Simulation summary

crystal, symmetry, functional, Kurtz–Perry effective second-harmonic generation coefficient dKP [pm/V], maximum second-order NLO coefficient d for co-polarized fundamental and SH waves [pm/V], Miller's delta [pm/V]
AlGaSe4Zn, "I-4, #82", r2SCAN, 20.5, 28.0, 0.151
CaLa2HfO6, R3, r2SCAN, 1.33, 1.98, 0.042
BeMgSe2, "I-42d, #122", r2SCAN, 3.15, 4.30, 0.051
YZrF7, P21, r2SCAN, 0.04, 0.06, 0.020
Se3TeW2, "P3m1, #156", r2SCAN, 16.2, 25.2, 0.010
AgCu2Se4V, "P-42m, #111", r2SCAN, 1.49, 2.04, 0.007
CaF12Sb2, "C2, #5", r2SCAN, 0.11, 0.16, 0.088
AlGaSb2, "I-42d, #122", r2SCAN, 116, 159, 0.083
KIO2F2, Pca21, r2SCAN, 2.68, 5.83, 0.678
Ba3N8O8Si8Sr, "P1, #1", r2SCAN, 0.75, 0.88, 0.052
calcium dialuminate, "Pmn2_1, #31", r2SCAN, 0.48, 1.17, 0.112
LiBeN2H5F4, Pna21, r2SCAN, 0.32, 0.48, 0.304